Computed values

- PbCd₄Te₂Se₃ (Cm, monoclinic): GGA-PBEsol V/N 32 A^3/atom
- Y₃Rh₈Bi (R3m, rhombohedral): r²SCAN reflectance at 450 nm 55 %, reflectance at 550 nm 62 %, reflectance at 633 nm 65 %, reflectance at 650 nm 66 %
- Y2TiPt4Ge3 (P-4m2): r²SCAN germanium 4s occupation number per atom 1.4, centroid of the occupied Ge 4s PDOS (EF = 0) -9.58 eV, germanium 4p occupation number per atom 3.1, centroid of the occupied Ge 4p PDOS (EF = 0) -3.94 eV
- AuLiCuPSe₄ (I4̄, tetragonal), +1.5% uniaxial strain along [001]: r²SCAN V/N 22 A^3/atom
- WPt2Ge3 (Pmc21): r²SCAN ε″ (interband, 3 eV) 18, ε″ (interband, 5 eV) 15
- MgPt₈ (I4/mmm, tetragonal), Ag_Pt (next to 1 Mg and 11 Pt), 1 in 24: r2SCAN+rVV10 electronic DOS in a window of about ±0.4 eV centered on the Fermi energy 0.931 states/eV per atom
- HfZr₂Se₆ (P3̄1c, trigonal): GLLB-SC electron effective mass 0.54 m0
- La8Co3Rh (Cm): r²SCAN La–Co nearest-neighbor distance 2.40 Å, La–Rh nearest-neighbor distance 2.71 Å
- Sr₃Ta₆Si₄O₂₆ (P6̄2m, hexagonal), V_Sr, in the growth that favours it most: r2SCAN with HSE06 band edges defect formation energy at mid-gap 0.89 eV
- C2/c Ta2O5(100) on C2/c SnNb2O6(100): r2SCAN+rVV10 work of separation 0.499 J/m^2, closest atomic contact across the interface 2.55 Å, interface dipole barrier 0.436 eV
- La4In2O9 (P21/c), temperature: 300: Boltzmann equation in PET-MAD, on a structure that the potential relaxed and DFT didn't directionally averaged lattice contribution to the thermal conductivity at 300 K (MLFF + BTE) 0.91 W/(m·K), lattice thermal conductivity along the most conductive direction at 300 K from the Boltzmann transport equation with a machine-learned potential 0.98 W/(m·K), lattice thermal conductivity along the least conductive direction at 300 K (BTE, machine-learned potential) 0.87 W/(m·K), highest-to-lowest directional ratio of lattice thermal conductivity κl at 300 K obtained by solving the BTE with a machine learning potential (MLP) 1.12, directionally averaged lattice thermal conductivity κL of the isotopically pure crystal at 300 K from the phonon BTE with an ML potential 0.91 W/(m·K), mode-averaged relative phonon linewidth ⟨Γ/ω⟩ (MLFF + BTE, 300 K) 6.11 %
- TiPd3In2 (Cmmm): r²SCAN computed band gap 0.0 eV